r2SCAN+rVV10 predicts that C12H14Cl4CuF2N2 in P21/c has a bulk modulus K of 14 GPa.
hybrid DFT (HSE06) predicts that BC4N4Na in Fd-3m has a calculated E_g^dir of 8.21 eV and a calculated electronic band gap E_g with SOC included of 8.20 eV.
hybrid DFT (HSE06) gives BiO6RhTe in P-31c a calculated band gap E_g of 2.59 eV.
DFT (r2SCAN) gives MgN4V3 in P6_3/mmc a shear modulus of 211 GPa and a Young's modulus (Y) of 509 GPa.
DFT (r2SCAN) gives Gd4N2Se3 in C2/m an electron DOS effective mass of 2.0 mₑ, an effective conduction band density of states (300 K) of 7e+19 per cm³, an energy separation to the next conduction band of the same spin of 0.91 eV, a hole mass of 0.94 mₑ, a hole density-of-states effective mass of 1.3 mₑ and a 300 K effective density of valence-band states N_V of 3.5e+19 per cm³.
DFT (r2SCAN) predicts that FGe3La5 in I4/mcm has a Ge 4p orbital occupancy per atom of 2.9, an occupied Ge 4p band center relative to the Fermi level of -1.89 eV, a F 2p orbital occupancy per atom of 5.4 and an occupied F 2p band center relative to the Fermi level of -8.17 eV.
r2SCAN+rVV10 gives Cd4TeSe2S in I-42m a distance to the convex hull of 11 meV atom⁻¹, an atomisation energy per atom of 2.72 eV atom⁻¹, a mass density of 5.51 g/cm^3 and an energy of formation including the spin-orbit interaction of -0.674 eV atom⁻¹.
DFT (r2SCAN) gives Eu2PdZn in Pmc2_1 a first-neighbor distance r(Pd–Zn) of 2.61 Å, a first-neighbor distance r(Eu–Pd) of 3.10 Å and a first-neighbor distance r(Eu–Zn) of 3.14 Å.
DFT (r2SCAN) gives K3NaHg2F9 in P-3m1 a mean atomic volume of 16.9 Å³/atom.
PET-OMat-S (machine-learned potential) gives ordered SnSe0.75S0.25 in C2 a mean atomic volume of 27.5 Å³/atom.
DFT (r2SCAN) gives YPt2Zn in R-3m a formation energy from the elements of -0.98 eV atom⁻¹.
DFT (r2SCAN) predicts that C substituting for N (CN) in epsilon-NTi2 (1-in-8 replacement) has a substitution energy E_sub of 1.97 eV.
DFT-PBEsol gives La2AsTe in R-3m an elastic stiffness c13 of 52.48 GPa, an elastic stiffness c33 of 94.18 GPa, an elastic stiffness c44 of 55.44 GPa, a Poisson's ratio (Voigt–Reuss–Hill average) of 0.272, a longitudinal wave velocity of the polycrystalline aggregate of 4.170 km/s and a speed of sound (shear waves, polycrystal) of 2.333 km/s.
r2SCAN+rVV10 predicts that ordered GeTe0.5Se0.5 in R3m (calculated at 600 K) has a κ_L along a in a single 100 nm grain of 1.6 W m⁻¹ K⁻¹, a lattice thermal conductivity κ_L of an individual 100 nm crystallite along the b axis of 1.6 W m⁻¹ K⁻¹ and a phonon thermal conductivity in the c direction inside one 100 nm grain of 0.30 W m⁻¹ K⁻¹.
r2SCAN + SOC predicts that electrons in O8SeTi3 in P1 has a S at carrier concentration 1e+18 cm⁻³ and T = 900 K of -768 μV K⁻¹, a S at carrier concentration 1e+19 cm⁻³ and T = 900 K of -569 μV K⁻¹, a S at carrier concentration 1e+20 cm⁻³ and T = 900 K of -372 μV K⁻¹ and a S at carrier concentration 1e+21 cm⁻³ and T = 900 K of -183 μV K⁻¹.
DFT (r2SCAN) predicts that a (114)-oriented Cu3La4O4S4 surface in I-42m has a surface energy of 0.67 J/m^2.
DFT (r2SCAN) gives Pd7Pt4W in P-1 a Drude plasma frequency of 3.63 eV, an rms band velocity at the Fermi level of 2.90 ×10⁵ m/s, a ρ_0 × λ of 12.7 ×10⁻¹⁶ Ω m², a minimum unscreened plasma frequency of 3.08 eV, a ħω_p (max) of 4.18 eV and a product of resistivity and electron mean free path along the most favourable axis of 10.4 ×10⁻¹⁶ Ω m².
DFT (r2SCAN) predicts that N6NbY3Zr2 in C2/m (remark: metallic, and in good metals electrons carry most of the heat) has a Pugh's ratio B/G of 1.45, a longitudinal acoustic velocity of 7.95 km/s, a transverse sound velocity of 4.77 km/s, a Debye sound velocity v_D of 5.28 km/s, a Debye temperature θ_D of 670 K and a minimum lattice thermal conductivity of 1.8 W m⁻¹ K⁻¹.
r2SCAN+rVV10 gives KHg2AuCl8 in P-1 a calculated band gap E_g of 1.83 eV.
DFT (r2SCAN) predicts that MoNb6Ta5 in Cmmm has a C_abs/V of a small sphere in water (400–700 nm) of 14 μm²/μm³ and a C_abs/V of a small sphere in water (700–1350 nm) of 4.9 μm²/μm³.
SevenNet-0 (machine-learned potential) gives a (11-20)-oriented AsOYZn surface in R-3m (film thickness 5.9 Å) a surface energy of 0.70 J/m^2.
r2SCAN+rVV10 predicts that Rb2TlAs in P21/m has a distance to the convex hull of 0.0 meV atom⁻¹, an atomisation energy per atom of 2.19 eV atom⁻¹, a mass density of 4.84 g/cm^3 and an energy of formation including the spin-orbit interaction of -0.431 eV atom⁻¹.
r2SCAN + SOC predicts that Fe3Hf2Zn in P6_3/mmc has an orbital moment of Fe for a-axis magnetisation of 0.051 μB.
DFT-PBEsol gives a (010)-oriented HfPtSi surface in P2_1/m (film thickness 7.8 Å) a surface energy of 2.50 J/m^2.
DFT (r2SCAN) predicts that the 99Ru Mössbauer spectrum of P2Ru3Sc3Si in P-62m has an isomeric shift of ruthenium referred to Ru metal of -0.34 mm/s, a Ru quadrupole coupling constant of 0.25 mm/s, a V_zz at the Ru nucleus of 3.26 ×10²¹ V/m² and a (V_xx − V_yy)/V_zz at the Ru site of 0.19.
HSE06 + SOC gives electrons in ordered Hf0.25Ti0.75O2 in P-1 (remark: The electrons are so heavy that they may hop rather than move in bands, which the calculation assumes) a S at carrier concentration 1e+18 cm⁻³ and T = 300 K of -757 μV K⁻¹, a S at carrier concentration 1e+19 cm⁻³ and T = 300 K of -558 μV K⁻¹, a S at carrier concentration 1e+20 cm⁻³ and T = 300 K of -360 μV K⁻¹ and a S at carrier concentration 1e+21 cm⁻³ and T = 300 K of -168 μV K⁻¹.
r2SCAN+U gives FeNa4O3 in Cc a magnetic moment of 0.00 Bohr magnetons per atom.
PET-OMat-S (machine-learned potential) gives Cd3S2Se4Zn3 in P3m1 (under uniaxial strain of -1.6% in the [1-100] direction) (remark: without LO-TO splitting) an ω_max(Γ) of 300 1/cm.
vdW-DF2 gives Y2GeCl2 in R-3m (remark: without LO-TO splitting) an ω_max(Γ) of 231 1/cm.
HSE06 + SOC gives electrons in N-phase NaNbO3 a maximum power factor divided by relaxation time at 300 K of 26 ×10¹⁰ W/(m K² s), a maximum power factor divided by relaxation time at 600 K of 65 ×10¹⁰ W/(m K² s) and a maximum power factor divided by relaxation time at 900 K of 98 ×10¹⁰ W/(m K² s).
r2SCAN+U predicts that I6In2TlU in R3 has a magnitude of the U spin magnetic moment with spin-orbit coupling of 2.75 μB and a spin contribution to the total magnetic moment with SOC of 2.90 μB per formula unit.
DFT (r2SCAN) gives RhSiY in P2_1/c a D(E_F) of 0.39 per eV per atom.